Simulation summary

monoclinic La2SiO5(010) with a trigonal SiO2(01-11) overlayer
functional: r2SCAN+rVV10
minimum atom–atom distance between film and substrate: 1.67 angstrom

monoclinic InTaO4(110) with a cubic NdCd(110) overlayer
functional: r2SCAN+rVV10
minimum atom–atom distance between film and substrate: 2.28 angstrom
interface dipole potential step ΔV: -0.162 eV

P-4m2 Ga2AsP(001) [zincblende (100)] on F-43m GaAs(100), fit 2
functional: r2SCAN+rVV10
d_min across the interface: 2.44 angstrom
interfacial dipole shift: 0.04 eV

hexagonal InGaO3(10-12) with a monoclinic NbAs2(20-1) overlayer
functional: r2SCAN+rVV10
minimum atom–atom distance between film and substrate: 1.83 angstrom
interface dipole potential step ΔV: -0.52 eV

cubic SrZrO3(110) with a tetragonal ZrSiS(001) overlayer
functional: r2SCAN+rVV10
minimum atom–atom distance between film and substrate: 2.11 angstrom
interface dipole potential step ΔV: 1.21 eV

tetragonal ZnIn2Se4(100) with a cubic PrHg(100) overlayer
functional: r2SCAN+rVV10
minimum atom–atom distance between film and substrate: 2.85 angstrom
interface dipole potential step ΔV: -1.91 eV

trigonal SrMg2N2(0001) with a cubic SiC2N4(111) overlayer
functional: r2SCAN+rVV10
minimum atom–atom distance between film and substrate: 1.65 angstrom

cubic Y3Al5O12(110) with a cubic GaSb(110) overlayer
functional: r2SCAN+rVV10
minimum atom–atom distance between film and substrate: 1.92 angstrom

rhombohedral AlF3(01-12) with a cubic TbZn(110) overlayer
functional: r2SCAN+rVV10
minimum atom–atom distance between film and substrate: 2.15 angstrom
interface dipole potential step ΔV: -1.92 eV

orthorhombic Ca2SiO4(010) with a tetragonal TaO2(100) overlayer
functional: r2SCAN+rVV10
minimum atom–atom distance between film and substrate: 2.05 angstrom
interface dipole potential step ΔV: 2.68 eV

Pm-3m CoGa(110) on P63/mmc MnTe(10-12), fit 2
functional: r2SCAN+rVV10
minimum atom–atom distance between film and substrate: 2.43 angstrom
interface dipole potential step ΔV: 0.908 eV

rhombohedral B(01-12) with a cubic TaC(100) overlayer
functional: r2SCAN+rVV10
minimum atom–atom distance between film and substrate: 1.64 angstrom
interface dipole potential step ΔV: -1.22 eV

monoclinic Ca3WO6(10-1) with a hexagonal LaCu2(10-11) overlayer
functional: r2SCAN+rVV10
minimum atom–atom distance between film and substrate: 1.98 angstrom
interface dipole potential step ΔV: 0.14 eV

cubic SrN2O6(100) with a cubic Al(100) overlayer
functional: r2SCAN+rVV10
minimum atom–atom distance between film and substrate: 1.69 angstrom
interface dipole potential step ΔV: -1.21 eV

P42/mnm TaO2(100) on I41/amd Mo2N(101)
functional: r2SCAN+rVV10
minimum atom–atom distance between film and substrate: 2.02 angstrom
interfacial contact potential: 0.604 eV

cubic CaTe(100) with a tetragonal WSi2(001) overlayer
functional: r2SCAN+rVV10
minimum atom–atom distance between film and substrate: 2.86 angstrom
interface dipole potential step ΔV: 1.57 eV

orthorhombic CaH2(011) with a tetragonal Ta2Ni(101) overlayer
functional: r2SCAN+rVV10
minimum atom–atom distance between film and substrate: 1.90 angstrom
interface dipole potential step ΔV: 2.16 eV

tetragonal CaO2(001) with a cubic Ag(100) overlayer
functional: r2SCAN+rVV10
minimum atom–atom distance between film and substrate: 2.28 angstrom
interface dipole potential step ΔV: 0.193 eV

cubic CsAu(100) with a cubic TiN(100) overlayer
functional: r2SCAN+rVV10
minimum atom–atom distance between film and substrate: 2.71 angstrom
interface dipole potential step ΔV: -0.983 eV

tetragonal SnO2(101) with a hexagonal Ti2AlN(10-10) overlayer, fit 3
functional: r2SCAN+rVV10
minimum atom–atom distance between film and substrate: 1.78 angstrom
interface dipole potential step ΔV: -1.52 eV

trigonal ZrSe2(0001) with a cubic SrTiO3(100) overlayer
functional: r2SCAN+rVV10
minimum atom–atom distance between film and substrate: 3.09 angstrom

cubic Mg2Si(110) with a cubic VN(100) overlayer
functional: r2SCAN+rVV10
minimum atom–atom distance between film and substrate: 2.15 angstrom
interface dipole potential step ΔV: -0.135 eV

rhombohedral TlBiS2(0001) with a cubic NiMnSb(111) overlayer
functional: r2SCAN+rVV10
minimum atom–atom distance between film and substrate: 2.19 angstrom

HfO2(001) (Pbca) with a tetragonal W5Si3(100) overlayer
functional: r2SCAN+rVV10
minimum atom–atom distance between film and substrate: 2.07 angstrom
interface dipole potential step ΔV: -0.03 eV

TiO2(112) (I41/amd) with a cubic ZrB12(100) overlayer
functional: r2SCAN+rVV10
minimum atom–atom distance between film and substrate: 1.46 angstrom
interface dipole potential step ΔV: -1.18 eV

tetragonal BaTiO3(100) with a tetragonal Ba2Nb5O9(001) overlayer
functional: r2SCAN+rVV10
minimum atom–atom distance between film and substrate: 2.15 angstrom
interface dipole potential step ΔV: -1.95 eV

cubic ZnSe(100) with a cubic V(110) overlayer
functional: r2SCAN+rVV10
minimum atom–atom distance between film and substrate: 2.42 angstrom
interface dipole potential step ΔV: 1.29 eV

tetragonal BaO2(001) with a hexagonal Cr2AlC(0001) overlayer
functional: r2SCAN+rVV10
minimum atom–atom distance between film and substrate: 1.84 angstrom
interface dipole potential step ΔV: -0.316 eV

monoclinic HfS3(001) with a tetragonal Ta2Si(101) overlayer
functional: r2SCAN+rVV10
minimum atom–atom distance between film and substrate: 2.44 angstrom
interface dipole potential step ΔV: -0.792 eV

orthorhombic BiInO3(010) with a cubic Au(110) overlayer, fit 2
functional: r2SCAN+rVV10
minimum atom–atom distance between film and substrate: 2.16 angstrom
interface dipole potential step ΔV: 0.231 eV

cubic ZnGa2O4(100) with a cubic Al(100) overlayer, fit 2
functional: r2SCAN+rVV10
minimum atom–atom distance between film and substrate: 1.79 angstrom

trigonal La2O3(0001) with a cubic VN(100) overlayer
functional: r2SCAN+rVV10
minimum atom–atom distance between film and substrate: 2.06 angstrom
interface dipole potential step ΔV: 0.53 eV